Calculations on the point defect Li_Zn in a-ZnSnO3 (avg. over sites) with HSE06 (remark: this method failed its lab check; a learned potential made the glass) yield a (0/-) CTL above the VBM of 0.79 eV and a (0/-) CTL below the CBM of 1.71 eV. With r2SCAN with HSE06 band edges, we obtain for the point defect N_O in O6SnSrTe (P312, trigonal) a (+/0) CTL above the VBM of 1.22 eV, a (+/0) CTL below the CBM of 3.38 eV, a (0/-) CTL above the VBM of 3.03 eV and a (0/-) CTL below the CBM of 1.56 eV. Calculations on the point defect Zr_Y in O2ScSeY (P21/m, monoclinic) with r2SCAN with HSE06 band edges (remark: further charges may be stable) yield a (+/0) CTL above the VBM of 2.58 eV and a (+/0) CTL below the CBM of 0.67 eV. With HSE06, we obtain for interstitial H in In2(CN2)3 (R-3c) a (+/-) CTL above the VBM of 2.52 eV and a (+/-) CTL below the CBM of 0.84 eV. Calculations on the point defect v_Ga in hexagonal Ga2S3 (P61, hexagonal) (6a (0.01, 0.33, 0)) with HSE06 yield a (3+/2+) CTL above the VBM of 0.01 eV, a (3+/2+) CTL below the CBM of 2.92 eV, a (2+/+) CTL above the VBM of 0.51 eV, a (2+/+) CTL below the CBM of 2.41 eV, a (+/-) CTL above the VBM of 0.82 eV and a (+/-) CTL below the CBM of 2.10 eV. Calculations on the point defect Li_Zn in Cd2Se3Zn (Imm2, orthorhombic) with HSE06 (remark: further charges may be stable) yield a (+/0) CTL above the VBM of 0.01 eV, a (+/0) CTL below the CBM of 1.70 eV, a (0/-) CTL above the VBM of 0.06 eV and a (0/-) CTL below the CBM of 1.65 eV. Calculations on F on O's site in AgPtO2 (P2/m) (site 2n at 0.41 0.5 0.77) with r2SCAN with HSE06 band edges yield a (+/0) CTL above the VBM of 1.61 eV and a (+/0) CTL below the CBM of 0.04 eV. With r2SCAN with HSE06 band edges, we obtain for V on Sc's site in BaSc2Si3O10 (P21/m) (remark: further charges may be stable) a (2+/+) CTL above the VBM of 1.38 eV, a (2+/+) CTL below the CBM of 5.46 eV, a (+/0) CTL above the VBM of 2.46 eV, a (+/0) CTL below the CBM of 4.38 eV, a (0/-) CTL above the VBM of 4.48 eV and a (0/-) CTL below the CBM of 2.36 eV. Calculations on the point defect Tm_Mg in antiperovskite BiMg3N with HSE06 (remark: 4f levels left out) yield a (+/0) CTL above the VBM of 1.26 eV and a (+/0) CTL below the CBM of 0.00 eV. With r2SCAN with HSE06 band edges, we obtain for the point defect Al_Ti in O12Pb4Ti3Zr (I4mm, tetragonal) (crystallographic site 4b, atomic coordinates (0, 0.5, 0.27)) (remark: further charges may be stable) a (0/-) CTL above the VBM of 0.27 eV and a (0/-) CTL below the CBM of 3.06 eV. Calculations on V on Ta's site in AgTaO3 (R-3c) with DD-RSH-CAM (remark: further charges may be stable) yield a (3+/2+) CTL above the VBM of 0.66 eV, a (3+/2+) CTL below the CBM of 3.58 eV, a (-/2-) CTL above the VBM of 2.11 eV and a (-/2-) CTL below the CBM of 2.13 eV. With r2SCAN+rVV10 with HSE06 band edges, we obtain for the point defect Sn_As in AsCsSe2 (Pbca, orthorhombic) (remark: further charges may be stable) a (0/-) CTL above the VBM of 0.85 eV and a (0/-) CTL below the CBM of 1.15 eV. With r2SCAN with HSE06 band edges, we obtain for the point defect v_In in stannite CuInS4Zn2 a (0/-) CTL above the VBM of 0.32 eV, a (0/-) CTL below the CBM of 1.72 eV, a (-/2-) CTL above the VBM of 1.25 eV, a (-/2-) CTL below the CBM of 0.79 eV, a (2-/3-) CTL above the VBM of 1.74 eV and a (2-/3-) CTL below the CBM of 0.30 eV. Calculations on the point defect H_i in LuO6Y3 (C2, monoclinic) with DD-RSH-CAM yield a (+/-) CTL above the VBM of 4.52 eV and a (+/-) CTL below the CBM of 2.51 eV. With r²SCAN, we obtain for the (H_i–N_O) defect complex in zircon-type HfO4Si a (2+/0) CTL above the VBM of 0.27 eV. Calculations on the (v_Sr–v_O) defect complex in tetragonal O3SrTi (I4/mcm, tetragonal) with r²SCAN (remark: sensitive to the host's soft mode; the perfect host can distort, which the reference lacks; the host may rearrange around v_O–v_Sr(+2)) yield a (2+/0) CTL above the VBM of -0.15 eV. Calculations on Sr on Th's site in Rb2SrThS4 (P2/m) with r2SCAN+rVV10 with HSE06 band edges (remark: further charges may be stable) yield a (-/2-) CTL above the VBM of 1.27 eV and a (-/2-) CTL below the CBM of 1.94 eV. With DD-RSH-CAM, we obtain for the point defect v_Se in MoSSe (P-3m1, trigonal) a (0/-) CTL above the VBM of 0.72 eV and a (0/-) CTL below the CBM of 0.53 eV. With HSE06, we obtain for the point defect v_Zn in spinel In2S4Zn (remark: further charges may be stable) a (4+/2+) CTL above the VBM of 0.96 eV, a (4+/2+) CTL below the CBM of 1.41 eV, a (2+/2-) CTL above the VBM of 0.96 eV and a (2+/2-) CTL below the CBM of 1.40 eV. With HSE06, we obtain for the point defect O_i in ErNaO2 (C2/c, monoclinic) (remark: further charges may be stable; 4f levels left out) a (+/0) CTL above the VBM of 0.41 eV, a (+/0) CTL below the CBM of 5.46 eV, a (0/2-) CTL above the VBM of 3.63 eV and a (0/2-) CTL below the CBM of 2.24 eV. Calculations on the point defect Al_Si in Ca2Li4MgN6Si2 (C2/m, monoclinic) with r2SCAN with HSE06 band edges (remark: further charges may be stable) yield a (0/-) CTL above the VBM of 0.94 eV and a (0/-) CTL below the CBM of 3.65 eV. Calculations on N on S's site in defect chalcopyrite ZnGa2S4 (I-4) with HSE06 yield a (0/-) CTL above the VBM of 1.37 eV and a (0/-) CTL below the CBM of 2.17 eV. With r2SCAN+rVV10 with HSE06 band edges, we obtain for the point defect Sn_Cu in Cu2HgSnTe4 (I-42m, tetragonal) (remark: further charges may be stable) a (2+/+) CTL above the VBM of 0.00 eV, a (2+/+) CTL below the CBM of 0.38 eV, a (+/0) CTL above the VBM of 0.38 eV and a (+/0) CTL below the CBM of 0.01 eV. Calculations on Al on Mg's site in MgHfN2 (I41/amd) with HSE06 yield a (+/0) CTL above the VBM of 1.78 eV and a (+/0) CTL below the CBM of 0.00 eV.